First-principles data

With PBE0+SOC, we obtain for monoclinic Sn₂PbTe₂Se (space group C2, #5) (remark: doubtful: it includes the strain energy of another functional's geometry) an excess enthalpy over a mechanical mixture of Immm PbSn₂Te₃ and Immm PbSn₂Se₃ of -11.85 meV atom⁻¹.